Calculated properties

1. MgVI4 in C2/m, all spins aligned parallel: r2SCAN+D3(BJ) largest local magnetic moment (spin contribution) 2.577 Bohr magnetons
2. Mn2NiZnC in P4/mmm, spins parallel: r²SCAN largest local magnetic moment (spin contribution) 3.409 Bohr magnetons